Computed values

1. CaYb2O4 (space group Pnma): DFT (r2SCAN) conventional cell volume (Z = 4) 370.2 Å³
2. CsAg (space group Pm$\bar{3}$m): DFT (r2SCAN) conventional cell volume (Z = 1) 87.24 Å³
3. FrGaS2 (space group C2/c): r2SCAN+rVV10 conventional cell volume 500.7 Å³, number of formula units Z 4, volume per atom 31.29 Å³
4. orthopyroxene MnGeO$_{3}$: BEEF-vdW conventional cell volume (80 atoms) 1032 Å³, volume per atom 12.90 Å³